DFT results

At the r2SCAN+rVV10 level, GeS (germanium monosulfide) (Pmma, orthorhombic) (remark: has imaginary modes; without LO-TO splitting) shows a highest Γ-point phonon frequency of 429 cm⁻¹.